Simulation summary

Ta2AlCo5 in C222, no. 21 | DFT-PBEsol | lowest optical phonon frequency at Γ (imaginary shown as negative): 86.45 cm⁻¹
Pb2GeSiO8 in C2/m | MACE-MPA-0 (machine-learned potential) | lowest optical phonon frequency at Γ (imaginary shown as negative): 68.20 cm⁻¹
SrNiRuGe2 in I-4m2, +3% biaxial strain in the (001) plane, other dimensions held | DFT-HSE06 | lowest optical phonon frequency at Γ (imaginary shown as negative): 114.9 cm⁻¹
ordered WS1.5Te0.5 in P3m1, no. 156, -2% uniaxial strain along [11-20] | rVV10 | lowest optical phonon frequency at Γ (imaginary shown as negative): 23.00 cm⁻¹
MgAl2Se4 spinel | DFT-HSE06 | lowest optical phonon frequency at Γ (imaginary shown as negative): 91.16 cm⁻¹
ScTaO4 in I-4m2, no. 119, -2.25% uniaxial strain along [001], other dimensions held | DFT-r2SCAN | lowest optical phonon frequency at Γ (imaginary shown as negative): 111.2 cm⁻¹
ordered CdS0.25Te0.75 in R3m, no. 160 | DFT-r2SCAN | lowest optical phonon frequency at Γ (imaginary shown as negative): 23.87 cm⁻¹
D022 TaPt3 in I4/mmm | EAM (force field) | lowest optical phonon frequency at Γ (imaginary shown as negative): 81.51 cm⁻¹
Ba2LaFeO6 in Fm-3m, on the lattice of Ba2ScFeO6 | DFT-r2SCAN | lowest optical phonon frequency at Γ (imaginary shown as negative): -49.54 cm⁻¹
ordered CdS0.25Se0.75 in Pmn21, no. 31, at 6 GPa | DFT-PBEsol | lowest optical phonon frequency at Γ (imaginary shown as negative): 16.41 cm⁻¹
Nb2Ta2CN3 in P3m1, no. 156 | DFT-PBEsol | lowest optical phonon frequency at Γ (imaginary shown as negative): 102.5 cm⁻¹ | ρph(300 K) in the ab plane: 42.84 μΩ·cm | phonon-limited electrical resistivity ρc at 300 K: 353.9 μΩ·cm | e-ph coupling constant: 0.938 | electron mean free path at 300 K: 2.418 nm
RaSrF2 in R-3m, no. 166 | DFT-r2SCAN | lowest optical phonon frequency at Γ (imaginary shown as negative): 69.21 cm⁻¹
Sn8CSi in I-4, no. 82 | DFT-r2SCAN | lowest optical phonon frequency at Γ (imaginary shown as negative): 54.62 cm⁻¹
ZrNb2W3 in P4/mmm, no. 123, on the lattice of MoNb2W3 | PET-MAD-S 1.6 (machine-learned potential) | lowest optical phonon frequency at Γ (imaginary shown as negative): 72.01 cm⁻¹
Ag2O3 in Fdd2, -1% biaxial strain in the (100) plane | DFT-HSE06 | lowest optical phonon frequency at Γ (imaginary shown as negative): 116.5 cm⁻¹
KCu2VO4 in I-42m | DFT-HSE06 | lowest optical phonon frequency at Γ (imaginary shown as negative): 29.07 cm⁻¹
LiAuF2 in R-3m, no. 166 | SevenNet-0 (machine-learned potential) | lowest optical phonon frequency at Γ (imaginary shown as negative): 102.4 cm⁻¹
Nb3Pd in Pm-3n, no. 223, on the lattice of V3Pd | DFT-r2SCAN | lowest optical phonon frequency at Γ (imaginary shown as negative): 100.8 cm⁻¹
Cs2MgH4 in I4/mmm, no. 139 | DFT (LDA) | lowest optical phonon frequency at Γ (imaginary shown as negative): 64.88 cm⁻¹ | ε∞ (isotropic average): 4.084 | static refractive index n(0) averaged over directions: 2.021 | double refraction (ne − no): -0.065
Hf2SnS3Se3 in P3m1, no. 156 | rVV10 | lowest optical phonon frequency at Γ (imaginary shown as negative): 18.72 cm⁻¹
ordered In0.6Ga0.4As0.8Sb0.2 in R3m, no. 160 | DFT-PBEsol | lowest optical phonon frequency at Γ (imaginary shown as negative): 27.35 cm⁻¹
ordered Al2Ge0.5Sn0.5O5 in Amm2, no. 38 | DFT-PBEsol | lowest optical phonon frequency at Γ (imaginary shown as negative): 135.3 cm⁻¹ | ε∞ (isotropic average): 3.499 | static refractive index n(0) averaged over directions: 1.871
SrPdO3 in P6322, no. 182 | SevenNet-l3i5 (machine-learned potential) | lowest optical phonon frequency at Γ (imaginary shown as negative): 45.15 cm⁻¹
Ag2CuAl in Pmmm, no. 47 | MACE-MPA-0 (machine-learned potential) | lowest optical phonon frequency at Γ (imaginary shown as negative): 65.68 cm⁻¹